Simulation summary

r2SCAN meta-GGA predicts that SrO in P63/mmc has a volume of the unit cell of 68.07 Å³ and a number of atoms in the cell of 4. OFR2 gives cubic Li-Cu compound LiCu₃ in Pm-3m a volume of the unit cell of 45.69 Å³, a number of atoms in the cell of 4 and a volume per atom of 11.42 Å³. r2SCAN meta-GGA predicts that monoclinic AlPtW₂Mo₃Ti in Pm has a volume of the unit cell of 123.6 Å³, a number of formula units Z of 1 and a volume per atom of 15.45 Å³. MS2 gives Mg2SeTe in P4/mmm a volume of the unit cell of 93.15 Å³ and a number of formula units Z of 1. SevenNet-l3i5 (machine-learned potential) gives tetragonal Ti-Cu-Al compound TiCu₂Al in P4/mmm a volume of the unit cell (4 atoms) of 55.30 Å³. rSCAN predicts that tungsten has a volume of the unit cell (2 atoms) of 31.82 Å³ and a volume per atom of 15.91 Å³. AM05 gives cubic lead zirconium tantalum oxide Pb₂ZrTaO₆ in Fm-3m a volume of the unit cell of 550.5 Å³ and a number of formula units Z of 4. HSE06 hybrid DFT predicts that rhombohedral sodium yttrium telluride NaYTe₂ in R-3m has a volume of the unit cell (hexagonal axes) of 379.9 Å³ and a number of formula units Z of 3. r2SCAN meta-GGA gives Zn3Ga in Pm-3m a volume of the unit cell of 60.28 Å³ and a number of atoms in the cell of 4. r²SCAN+rVV10 predicts that monoclinic C₅H₁₀Cl₂O₂ in Cc has a volume of the unit cell (Z = 4) of 723.5 Å³ and a volume per atom of 9.520 Å³. rVV10 gives trigonal ordered ZrS₁.₅Te₀.₅ in P3m1 a volume of the unit cell of 150.3 Å³ and a number of atoms in the cell of 6. DFT (PBEsol) gives HfZrSi2 in P4/mmm a volume of the unit cell (4 atoms) of 75.29 Å³. r²SCAN+rVV10 predicts that hexagonal lanthanum zinc phosphide La₂Zn₃P₄ in P6₃/mmc has a volume of the unit cell (18 atoms) of 392.9 Å³. r²SCAN+D4 predicts that Cu3Au-type Cu₃Pt has a volume of the unit cell of 49.44 Å³ and a number of formula units Z of 1. r2SCAN meta-GGA gives tetragonal tantalum titanium carbide Ta₃Ti₂C₅ in I4/mmm a volume of the unit cell of 216.1 Å³, a number of formula units Z of 2 and a volume per atom of 10.81 Å³. optB88-vdW gives orthorhombic SrBa₂SiCl₂ in Immm a volume of the unit cell of 418.5 Å³ and a number of formula units Z of 2. DFT (PBEsol) predicts that hcp terbium in P6₃/mmc has a volume of the unit cell (2 atoms) of 58.11 Å³. rev-vdW-DF2 predicts that CrReO6 in P21/m has a volume of the unit cell of 188.7 Å³, a number of atoms in the cell of 16 and a volume per atom of 11.79 Å³. LAK predicts that CsSrBr3 in Pnma has a volume of the unit cell of 776.6 Å³, a number of formula units Z of 4 and a volume per atom of 38.83 Å³. HSE06 hybrid DFT predicts that orthorhombic Ir-Rh-Sn compound Ir₃RhSn₂ in Pmn2₁ has a volume of the unit cell (Z = 2) of 188.9 Å³. DFT (PBEsol) predicts that tetragonal V-Mn-Al compound V₂Mn₃Al in P4/mmm has a volume of the unit cell of 70.33 Å³, a number of atoms in the cell of 6 and a volume per atom of 11.72 Å³. DFT (PBE) predicts that tetragonal vanadium niobium oxide VNbO₄ in P-42₁m has a volume of the unit cell of 133.5 Å³, a number of atoms in the cell of 12 and a volume per atom of 11.13 Å³. DFT (PBEsol) gives trigonal Hg₆S₅Se in P31m a volume of the unit cell of 314.1 Å³, a number of formula units Z of 1 and a volume per atom of 26.17 Å³. r2SCAN meta-GGA predicts that δ-Ce₁₁O₂₀ has a volume of the unit cell of 456.9 Å³ and a number of atoms in the cell of 31. MACE-MPA-0 (machine-learned potential) gives cubic hafnium iron germanide HfFe₂Ge in Fm-3m a volume of the unit cell of 213.2 Å³, a number of formula units Z of 4 and a volume per atom of 13.32 Å³. r2SCAN meta-GGA gives Mo3SnN in Pm-3m a volume of the unit cell of 72.20 Å³ and a number of formula units Z of 1. r2SCAN meta-GGA gives trigonal lithium oxide Li₉O₄ in P-31m a volume of the unit cell of 222.0 Å³ and a number of formula units Z of 2. r²SCAN+D3(BJ)+SOC gives tetragonal Ca₃PIBr₂ in P4/mmm a volume of the unit cell of 209.5 Å³ and a number of formula units Z of 1. DFT (PBEsol) predicts that tetragonal Ti₂InS₄I in P4/mmm has a volume of the unit cell of 207.5 Å³ and a number of atoms in the cell of 8. DFT (PBEsol) predicts that LaAs2 in Cmce has a volume of the unit cell of 578.9 Å³ and a number of formula units Z of 8. DFT (PBEsol) predicts that monoclinic Sn₂Pb₂S₃Te in Cm has a volume of the unit cell (16 atoms) of 421.7 Å³ and a volume per atom of 26.35 Å³. r2SCAN meta-GGA gives orthorhombic AlSiCN in Pca2₁ a volume of the unit cell of 166.2 Å³ and a number of formula units Z of 4.